Computed values

formula & space group & case & functional & remark & result \\
\hline
Ba₅Y₈Ni₄O₂₁ & I4/m, No. 87 & - & r2SCAN+U & - & magnetisation 0.087 T \\
Zr3Ge & P42/n & neutral Zr vacancy, Zr-rich & r²SCAN & - & formation energy 2.70 eV \\
kappa-Al₂O₃ & - & S_O, on the 4a site, fractional coordinates 0.02, 0.82, 0.13 & r2SCAN with HSE06 band edges & further charges may be stable & unpaired electrons (charge +4) 0.00; unpaired electrons (charge +2) 0.00; unpaired electrons (charge +1) 1; unpaired electrons (charge 0) 0.00 \\
LuYO₂F₂ & R3m, No. 160 & - & an estimate of Ce³⁺'s light (r2SCAN+U ΔSCF and a learned potential's force constants) & - & estimated Stokes shift of Ce³⁺ 0.19 eV; estimated width of each of Ce³⁺'s two emission bands at 300 K 188 meV \\
tetragonal double perovskite Ba₂YTaO₆ & - & Ti_Ta & r2SCAN with HSE06 band edges & - & zero phonon line (electron capture at charge 0) 4.08 eV; relaxation energy (electron capture at charge 0) 1.24 eV; mean phonon energy (electron capture at charge 0) 53 meV; lower bound on the Huang Rhys factor (electron capture at charge 0) 23.2; classical barrier to nonradiative capture (electron capture at charge 0) 1.63 eV; emission peak if radiative (electron capture at charge 0) 2.84 eV \\
HgPb₃S₂SeTe & I4mm, No. 107 & - & r²SCAN & - & density of states within about 0.4 eV of the Fermi level 0.180 states/eV per atom \\
BaRh2Ge2 & I4/mmm & electrons & r2SCAN + spin-orbit coupling & The undoped crystal's own electrons and holes change the coefficient by 10 μV/K or more up to 10²⁰ per cm³ at 300 K, up to 10²¹ at 600 K and up to 10²¹ at 900 K, and the second set's often at heavier doping and lower temperature too. Those values hang on the overlap, and on giving electrons and holes the same relaxation time. HSE06 gives these bands no gap & Seebeck coefficient at 300 K (doping 1e+18 per cm³) -1 μV/K; Seebeck coefficient at 300 K (doping 1e+19 per cm³) -1 μV/K; Seebeck coefficient at 300 K (doping 1e+20 per cm³) -1 μV/K; Seebeck coefficient at 300 K (doping 1e+21 per cm³) -4 μV/K \\
Y₀.₄O₀.₆ glass & - & Cᵢ, site-averaged & HSE06 & this method failed its lab check; a learned potential made the glass & transition level above valence band (-3/-4) 3.85 eV; transition level below conduction band (-3/-4) 1.30 eV; transition level above valence band (+4/+2) 2.67 eV; transition level below conduction band (+4/+2) 2.49 eV; transition level above valence band (+2/0) 3.65 eV; transition level below conduction band (+2/0) 1.51 eV \\